{"formula": "AlSb", "sg": "P63mc", "case": "temperature: 300", "xc": "Boltzmann equation in r2SCAN+rVV10", "r²SCAN+rVV10 κ_l,avg at T = 300 K [W/mK]": 44.3, "worst-direction phonon thermal conductivity k_ph at 300 K (Boltzmann transport, r2SCAN) [W/mK]": 39.95, "highest-to-lowest directional ratio of lattice thermal conductivity κ_l at 300 K obtained by solving the BTE with r2SCAN force constants": 1.16, "mean phonon Γ/ω at 300 K (r2SCAN BTE) [%]": 0.19, "relative coherence contribution to the lattice thermal conductivity at 300 K (BTE, r2SCAN) [%]": 0.16, "experiment": "AlSb (F-43m): thermal conductivity 0.56 W/(cm K)"}